Computed values

When a 2D form of monoclinic SbVSe4 [P2/m] (number of layers: 2) is calculated with PBE+D3(BJ), the energy of cleavage is 0.49 J m-2. We ran r2SCAN on orthorhombic Ba-Ca-Cu-Ga compound BaCaCuGa [Amm2] and found that its net magnetic moment μ is 0.00 μB/atom. When NaAlGeO4 [P63] is calculated with r2SCAN+rVV10, the frequency of the lowest Γ-point optical mode is -56 1/cm and the highest phonon frequency at Γ with the non-analytical term correction is 1024 1/cm. When LuTiNbO6 [P1] is calculated with HSE06, the calculated minimum vertical gap between the valence and conduction bands is 4.54 eV and the calculated density is 6.14 g/cm3. When a 2D form of tetragonal platinum telluride (Pt3Te2) [I4/mmm] (number of layers: 2) is calculated with PBE+D3(BJ) (remark: doubtful), the density of states N(E) averaged over approximately EF ± 0.2 eV is 0.419 states/eV per atom. When monoclinic lithium chromium fluoride (Li2CrF4) [C2/m] (transition: Néel) is calculated with r2SCAN linear response, the paramagnetic Curie temperature θp from linear-response theory is -558 K, the width of the magnon spectrum calculated by linear response is 122 meV and the spin-wave speed c from linear-response exchange parameters is 56.2 km/s. When monoclinic GaSbSe3 [Cc] is calculated with PBE, the reciprocal of the direction-averaged inverse hole effective mass is 1.188 m_0. When W2B [I4/mcm] is calculated with r2SCAN+rVV10, the ΔHf is -0.28 eV per atom. In experiments on W2B (I4/mcm), the formation enthalpy is -65.3 kJ/mol, or -0.226 eV/atom (tetragonal C16 CuAl2-type, 298 K). When tetragonal thallium cadmium gallium telluride (TlCd2GaTe4) [I-42m] is calculated with r2SCAN, the calculated density is 5.99 g/cm3, the energy relative to competing phases is 98 meV/atom and the crystal binding energy relative to isolated atoms is 2.43 eV per atom. We ran HSE06 on MgPtI6 [P312] and found that its calculated energy band gap is 1.73 eV. We ran HSE06 on Na6Si2O7 [P1] and found that its calculated energy band gap is 4.77 eV. We ran r2SCAN on hexagonal Sr-Ca-Cu compound SrCaCu2 [P63mc] and found that its solar absorptance of a flat surface is 31 %, its plasmonic figure of merit −ε′/ε″ at 555 nm is 1.73, its reflectance at 555 nm is 70 %, its light transmittance τv of a layer of thickness 10 nm under daylight illumination is 58 %, its polarization contrast in reflectance at 555 nm is 15 points and its median-to-maximum ratio of the plasma frequencies along the three principal axes is 1.